DFT results

According to r2SCAN+U, the (11-20) surface of delafossite CuFeO2 (R-3m) (ending in CuFeO2 over CuFeO2, from the bulk band edges) has an E_vac − E_VBM of 4.81 eV.